Computed values

We ran PET-OMAD-S+D3(BJ) (machine-learned potential) on MgS$_3$TeZn$_3$ in P3m1, #156 and found that its shear modulus (Hill average) is 21.95 GPa, its Young's modulus (Hill average) is 59.14 GPa, its elastic constant C11 is 93.34 GPa, its elastic constant C12 is 50.77 GPa, its elastic constant C13 is 41.27 GPa and its elastic constant C33 is 131.1 GPa.